DFT results

Formula  Space group  Theory  Result
AgCs3F5  P4/mbm, #127  r²SCAN  μ0M 0.055 T
V4CP2  P-62m  r²SCAN  μ0M 0.033 T; spin polarisation P(EF) 8 %
Fe4NiRh  C2/m  r²SCAN  μ0M 2.15 T; spin polarisation P(EF) -68 %
La2YGe2  P4/mbm  r²SCAN  μ0M 0.080 T; spin polarisation P(EF) 12 %
Y6PtTe3Se2  C2/m  r²SCAN+rVV10  μ0M 0.016 T; spin polarisation P(EF) -7 %
Ce3YN4  Cmmm  r²SCAN  μ0M 0.18 T; spin polarisation P(EF) 72 %
Ca2Ni  C2/m  r²SCAN+rVV10  μ0M 0.025 T; spin polarisation P(EF) -22 %
Li2WBr6  R-3  r²SCAN+U+rVV10  μ0M 0.10 T
Y3CeTl4S8  R-3m, #166  r²SCAN+rVV10  μ0M 0.028 T
PuScO4  R-3m, #166  r²SCAN+U  μ0M 0.50 T
AmLiCsO3  Cmcm, #63  r²SCAN  μ0M 0.57 T; spin polarisation P(EF) 100 %
EuNaK2Cl6  R-3m, #166  r²SCAN+rVV10  μ0M 0.23 T
MnAcBaS4  Cmcm, #63  r²SCAN  μ0M 0.27 T; spin polarisation P(EF) 100 %
ZnMn3O7  R-3  r²SCAN+U  μ0M 0.89 T
Pu2UK3S6  C2/m, #12  r²SCAN+rVV10  μ0M 0.47 T
PuInTlCl6  Pc, #7  r²SCAN+U  μ0M 0.17 T
GaZnIrNi  F-43m, #216  r²SCAN  μ0M 0.029 T; spin polarisation P(EF) 6 %
CoCs3Br5  I4/mcm, #140  r²SCAN+U+rVV10  μ0M 0.10 T
Co5Fe3  Fmmm, #69  r²SCAN  μ0M 2.34 T; spin polarisation P(EF) -54 %
KCdPu2Br8  P2/m  r²SCAN+rVV10  μ0M 0.31 T; spin polarisation P(EF) 100 %
C2H7GdO8S  P-1, #2  r²SCAN+rVV10  μ0M 0.47 T
CrCoCuF6  P-31c, #163  r²SCAN+U  μ0M 0.65 T
Mn2BiSrO6  I4mm, #107  r²SCAN+U  μ0M 0.70 T; spin polarisation P(EF) 100 %
cerium tritelluride  Cmcm, #63  r²SCAN+rVV10  μ0M 0.075 T